Calculated properties

Compound	Theory	Result
Cu3TaSe4(100) covered by MnSe(100)	r²SCAN+rVV10	closest atomic contact across the interface 2.44 Å
ScVO4(101) covered by Cu3TaSe4(110)	r²SCAN+rVV10	closest atomic contact across the interface 1.91 Å
Zn2SnO4(001) [spinel (100)] covered by Sn(100)	r²SCAN+rVV10	closest atomic contact across the interface 2.17 Å; interface dipole 0.02 eV
cubic C(111) covered by SiO2(101) (I-42d)	r²SCAN+rVV10	closest atomic contact across the interface 1.41 Å
InSb(110) covered by Nb3Pt(110)	r²SCAN+rVV10	closest atomic contact across the interface 2.71 Å; interface dipole -0.327 eV
Cu2ZnSiTe4(001) covered by Nb(110)	r²SCAN+rVV10	closest atomic contact across the interface 2.61 Å; interface dipole 0.26 eV
K2O(111) covered by Zr(0001)	r²SCAN+rVV10	closest atomic contact across the interface 3.74 Å; interface dipole 2.27 eV
Ca4Bi2O(001) covered by Ru(0001)	r²SCAN+rVV10	closest atomic contact across the interface 2.82 Å; interface dipole 2.22 eV
Fm-3m Au(110) on Ia-3 Sc2O3(110)	r²SCAN+rVV10	closest atomic contact across the interface 2.23 Å; interface dipole 1.49 eV
BiSe2(100) covered by Y2C3(110)	r²SCAN+rVV10	closest atomic contact across the interface 2.79 Å
Hf2N2S(0001) covered by V3B4(001)	r²SCAN+rVV10	closest atomic contact across the interface 1.94 Å; interface dipole -0.50 eV
Ge(100) covered by Si3Ge(110) [diamond structure (100)], fit 2	r²SCAN+rVV10	closest atomic contact across the interface 2.31 Å
RbHgF3(100) covered by PtSe2(0001)	r²SCAN+rVV10	closest atomic contact across the interface 2.66 Å; interface dipole -0.72 eV
hexagonal MoTe2(0001) covered by Pb(111)	r²SCAN+rVV10	closest atomic contact across the interface 3.78 Å; interface dipole -0.54 eV
ZnSiAs2(100) covered by TmMg(100)	r²SCAN+rVV10	closest atomic contact across the interface 2.58 Å; interface dipole -1.47 eV
cubic C(111) covered by CuRhO2(01-12)	r²SCAN+rVV10	closest atomic contact across the interface 1.42 Å
Fm-3m Cu(111) on I4/mmm K2UO4(001)	r²SCAN+rVV10	closest atomic contact across the interface 2.21 Å; interface dipole 2.67 eV
Sr4P2O(001) covered by Cu(100)	r²SCAN+rVV10	closest atomic contact across the interface 2.36 Å; interface dipole 2.37 eV
Cu2HgGeS4(001) covered by HfMo2(100)	r²SCAN+rVV10	closest atomic contact across the interface 2.39 Å; interface dipole -1.36 eV
cubic PbTiO3(100) covered by NbB2(0001)	r²SCAN+rVV10	closest atomic contact across the interface 2.14 Å; interface dipole 0.764 eV
Pm-3n W(100) on Pa-3 MgTe2(100)	r²SCAN+rVV10	closest atomic contact across the interface 2.73 Å; interface dipole -0.797 eV
Fd-3m YPt2(110) on R-3m RbPrSe2(10-14)	r²SCAN+rVV10	closest atomic contact across the interface 2.48 Å; interface dipole 1.32 eV
P63/mcm Y5Si3(10-10) on Pm-3m BaSnO3(100)	r²SCAN+rVV10	closest atomic contact across the interface 2.09 Å; interface dipole -0.489 eV
La2O2S(0001) covered by SrMg(111)	r²SCAN+rVV10	closest atomic contact across the interface 2.02 Å; interface dipole 1.13 eV
NaLuS2(10-14) covered by SrPd5(0001)	r²SCAN+rVV10	closest atomic contact across the interface 2.32 Å; interface dipole 1.26 eV
InAs(100) covered by YSe(100)	r²SCAN+rVV10	closest atomic contact across the interface 2.83 Å; interface dipole -1.34 eV
Ca4P2O(101) covered by Bi(0001)	r²SCAN+rVV10	closest atomic contact across the interface 2.85 Å; interface dipole 1.69 eV
Sc2O3(100) covered by tetragonal MoO2(001)	r²SCAN+rVV10	closest atomic contact across the interface 1.95 Å; interface dipole 0.327 eV
SiO2(001) (I-42d) covered by BaSnF6(01-12), fit 2	r²SCAN+rVV10	closest atomic contact across the interface 1.64 Å; interface dipole -2.13 eV
LaOBr(001) covered by Pt(100)	r²SCAN+rVV10	closest atomic contact across the interface 2.60 Å; interface dipole 1.20 eV
P-6m2 WN(10-12) on P-3m1 CaMg2Sb2(0001)	r²SCAN+rVV10	closest atomic contact across the interface 2.06 Å; interface dipole 1.58 eV
Pm-3m HoMg(110) on Pca21 ZrO2(210)	r²SCAN+rVV10	closest atomic contact across the interface 2.08 Å; interface dipole 0.93 eV